First-principles data

[r2SCAN] Mg7In5 [No. 65], spin-orbit: if heavy: electron-phonon-coupling-weighted log-average phonon energy = 11.5 meV, r2SCAN London penetration depth λL in the clean limit, including any SOC correction = 30 nm, intrinsic coherence length ξ0 (r²SCAN, SOC-corrected where applicable) = 4026 nm, λ × mean-squared phonon energy from r2SCAN (SOC correction included, if any) = 101 meV²